Calculated properties

r2SCAN+rVV10 with HSE06 band edges predicts that the MgO(110) (rock salt type)–Au(111) interface has a Schottky barrier to the conduction band of 3.92 eV.

r2SCAN with HSE06 band edges gives α-Ga₂O₃(0001) covered by LaCu₂ (remark: this method failed its lab check) a Schottky barrier to the conduction band of -0.04 eV and a Schottky barrier to the valence band of 4.66 eV.

r2SCAN with HSE06 band edges gives ZnO(0001) covered by Fe₃Pt (remark: this method failed its lab check) a Schottky barrier to the conduction band of 0.14 eV and a Schottky barrier to the valence band of 2.36 eV.

r2SCAN+rVV10 with HSE06 band edges predicts that Im-3m Mo(100) on P63/mmc BaNiO3(10-10) (remark: this method failed a lab check: a barrier's change between two metals on one substrate) has a Schottky barrier to the conduction band of 0.436 eV and a Schottky barrier to the valence band of 2.76 eV.

r2SCAN+rVV10 with HSE06 band edges predicts that P2₁ HfZrO₄(001) [ferroelectric hafnia (100)] contacted by Pm3̄m LuMg(100) (remark: this method failed a lab check: a barrier's change between two metals on one substrate) has a Schottky barrier to the conduction band of 1.04 eV and a Schottky barrier to the valence band of 4.68 eV.

r2SCAN with HSE06 band edges predicts that N-terminated diamond(110) covered by Y₅Si₃ (remark: this method failed its lab check) has a Schottky barrier to the conduction band of 2.74 eV and a Schottky barrier to the valence band of 2.56 eV.

r2SCAN with HSE06 band edges gives SiGe(110) covered by YSi a Schottky barrier to the conduction band of 0.71 eV and a Schottky barrier to the valence band of 0.33 eV.

r2SCAN with HSE06 band edges predicts that c-BN(110) covered by Pd₅B₂ (remark: this method failed its lab check) has a Schottky barrier to the conduction band of 2.50 eV and a Schottky barrier to the valence band of 3.28 eV.

r2SCAN+rVV10 with HSE06 band edges gives Fddd TiGe2(111) on Pnma CaH2(011) (remark: this method failed a lab check: a barrier's change between two metals on one substrate) a Schottky barrier to the conduction band of 1.16 eV and a Schottky barrier to the valence band of 2.97 eV.

r2SCAN with HSE06 band edges predicts that Cd on AlGaAs2(001) (remark: this method failed a lab check: a barrier's change between two contacts on one III–V crystal; this method failed a lab check: a barrier's change between two nitrides or other such compounds on Si or Ge) has a Schottky barrier to the conduction band of 1.35 eV and a Schottky barrier to the valence band of 0.39 eV.

r2SCAN+rVV10 with HSE06 band edges gives F4̄3m ScPtSb(110) contacted by P6₃/mmc Cd(0001) (remark: this method failed a lab check: a barrier's change between two metals on one substrate) a Schottky barrier to the conduction band of 0.80 eV and a Schottky barrier to the valence band of -0.02 eV.

r2SCAN+rVV10 with HSE06 band edges predicts that Im-3m V(110) on Fm-3m CaF2(111) (remark: this method failed a lab check: a barrier's change between two metals on one substrate) has a Schottky barrier to the conduction band of 2.96 eV and a Schottky barrier to the valence band of 6.53 eV.